Calculated properties

r²SCAN predicts that tetragonal MnAgZn (P4/nmm) has a reflectivity (450 nm) of 57 %, a reflectivity (550 nm) of 51 %, a reflectivity (633 nm) of 62 % and a reflectivity (650 nm) of 63 %.
r²SCAN gives orthorhombic Ru2P (Pnma) a reflectivity (450 nm) of 55 %, a reflectivity (550 nm) of 58 %, a reflectivity (633 nm) of 60 % and a reflectivity (650 nm) of 60 %.
r²SCAN predicts that monoclinic La2Y2Mg (C2/m) has a reflectivity (450 nm) of 62 %, a reflectivity (550 nm) of 63 %, a reflectivity (633 nm) of 64 % and a reflectivity (650 nm) of 64 %.
r²SCAN predicts that tetragonal Au2Ge2Bi (I4/mmm) has a reflectivity (450 nm) of 74 %, a reflectivity (550 nm) of 76 %, a reflectivity (633 nm) of 72 % and a reflectivity (650 nm) of 71 %.
r²SCAN gives tetragonal YGaSn (I4_1md) a reflectivity (450 nm) of 47 %, a reflectivity (550 nm) of 51 %, a reflectivity (633 nm) of 59 % and a reflectivity (650 nm) of 59 %.
r²SCAN gives rhombohedral Ti4NbNi5Sn5 (R3m) a reflectivity (450 nm) of 52 %, a reflectivity (550 nm) of 56 %, a reflectivity (633 nm) of 55 % and a reflectivity (650 nm) of 55 %.
r²SCAN gives Sc2Co2Si2C (C2/m) a reflectivity (450 nm) of 46 %, a reflectivity (550 nm) of 45 %, a reflectivity (633 nm) of 46 % and a reflectivity (650 nm) of 45 %.
r²SCAN gives tetragonal Sc2WRh9 (P4/mmm) a reflectivity (450 nm) of 54 %, a reflectivity (550 nm) of 65 %, a reflectivity (633 nm) of 67 % and a reflectivity (650 nm) of 67 %.
r²SCAN predicts that monoclinic Pd8BBi2 (C2/m) has a reflectivity (450 nm) of 50 %, a reflectivity (550 nm) of 52 %, a reflectivity (633 nm) of 57 % and a reflectivity (650 nm) of 58 %.
r²SCAN predicts that tetragonal BaPtZnGe2 (I-4m2) has a reflectivity (450 nm) of 51 %, a reflectivity (550 nm) of 54 %, a reflectivity (633 nm) of 52 % and a reflectivity (650 nm) of 51 %.
r²SCAN predicts that monoclinic Ca4Pd2Zn3 (C2/m) has a reflectivity (450 nm) of 57 %, a reflectivity (550 nm) of 67 %, a reflectivity (633 nm) of 71 % and a reflectivity (650 nm) of 71 %.
r²SCAN predicts that PtCu5Zn6 (Cmmm) has a reflectivity (450 nm) of 46 %, a reflectivity (550 nm) of 73 %, a reflectivity (633 nm) of 89 % and a reflectivity (650 nm) of 90 %.
r²SCAN predicts that hexagonal Hf6MoSb2 (P-62m) has a reflectivity (450 nm) of 51 %, a reflectivity (550 nm) of 52 %, a reflectivity (633 nm) of 52 % and a reflectivity (650 nm) of 53 %.
r²SCAN predicts that tetragonal LaRhGeSi2 (I4mm) has a reflectivity (450 nm) of 51 %, a reflectivity (550 nm) of 51 %, a reflectivity (633 nm) of 56 % and a reflectivity (650 nm) of 56 %.
r²SCAN predicts that tetragonal Ca2PdZn3Ge4 (P-4m2) has a reflectivity (450 nm) of 51 %, a reflectivity (550 nm) of 48 %, a reflectivity (633 nm) of 54 % and a reflectivity (650 nm) of 56 %.
r²SCAN predicts that cubic Er3Ni6Si2 (Im-3m) has a reflectivity (450 nm) of 50 %, a reflectivity (550 nm) of 67 %, a reflectivity (633 nm) of 69 % and a reflectivity (650 nm) of 70 %.
r²SCAN gives monoclinic La3Rh2Ge4 (C2/m) a reflectivity (450 nm) of 44 %, a reflectivity (550 nm) of 47 %, a reflectivity (633 nm) of 51 % and a reflectivity (650 nm) of 52 %.
r²SCAN predicts that Ba2Zn2In (C2/m) has a reflectivity (450 nm) of 53 %, a reflectivity (550 nm) of 52 %, a reflectivity (633 nm) of 51 % and a reflectivity (650 nm) of 50 %.
r²SCAN gives RhIr2Sn4 (C2/m) a reflectivity (450 nm) of 44 %, a reflectivity (550 nm) of 51 %, a reflectivity (633 nm) of 52 % and a reflectivity (650 nm) of 52 %.
r²SCAN gives rhombohedral CaMg2Pd2Sn2 (R-3m) a reflectivity (450 nm) of 28 %, a reflectivity (550 nm) of 37 %, a reflectivity (633 nm) of 63 % and a reflectivity (650 nm) of 65 %.
r²SCAN predicts that Sr2Pd4AgSn3 (P-4m2) has a reflectivity (450 nm) of 45 %, a reflectivity (550 nm) of 57 %, a reflectivity (633 nm) of 67 % and a reflectivity (650 nm) of 68 %.
r²SCAN predicts that AuSn3As2 (Immm) has a reflectivity (450 nm) of 77 %, a reflectivity (550 nm) of 78 %, a reflectivity (633 nm) of 79 % and a reflectivity (650 nm) of 79 %.
r²SCAN predicts that tetragonal AuGa (I4/mcm) has a reflectivity (450 nm) of 62 %, a reflectivity (550 nm) of 59 %, a reflectivity (633 nm) of 52 % and a reflectivity (650 nm) of 51 %.
r²SCAN predicts that rhombohedral AuSn2 (R-3m) has a reflectivity (450 nm) of 64 %, a reflectivity (550 nm) of 79 %, a reflectivity (633 nm) of 81 % and a reflectivity (650 nm) of 81 %.
r²SCAN predicts that tetragonal LaPtIn5 (P4/mmm) has a reflectivity (450 nm) of 59 %, a reflectivity (550 nm) of 63 %, a reflectivity (633 nm) of 66 % and a reflectivity (650 nm) of 66 %.
r²SCAN gives orthorhombic Au2InSb (Amm2) a reflectivity (450 nm) of 73 %, a reflectivity (550 nm) of 76 %, a reflectivity (633 nm) of 80 % and a reflectivity (650 nm) of 80 %.
r²SCAN gives SrNi2Sn2 (Fddd) a reflectivity (450 nm) of 37 %, a reflectivity (550 nm) of 43 %, a reflectivity (633 nm) of 50 % and a reflectivity (650 nm) of 53 %.
r²SCAN predicts that rhombohedral Ca3ZrTa3N8 (R-3m) has a reflectivity (450 nm) of 35 %, a reflectivity (550 nm) of 25 %, a reflectivity (633 nm) of 20 % and a reflectivity (650 nm) of 19 %.
r²SCAN gives orthorhombic Fe2CoNi3 (Cmmm) a reflectivity (450 nm) of 61 %, a reflectivity (550 nm) of 64 %, a reflectivity (633 nm) of 62 % and a reflectivity (650 nm) of 62 %.
r²SCAN predicts that tetragonal AcMgTlH (P4/nmm) has a reflectivity (450 nm) of 59 %, a reflectivity (550 nm) of 51 %, a reflectivity (633 nm) of 47 % and a reflectivity (650 nm) of 46 %.
r²SCAN predicts that tetragonal Hf2PdGa2 (P4/mbm) has a reflectivity (450 nm) of 48 %, a reflectivity (550 nm) of 48 %, a reflectivity (633 nm) of 48 % and a reflectivity (650 nm) of 48 %.
r²SCAN gives orthorhombic CaPdBi (Pnma) a reflectivity (450 nm) of 41 %, a reflectivity (550 nm) of 38 %, a reflectivity (633 nm) of 34 % and a reflectivity (650 nm) of 33 %.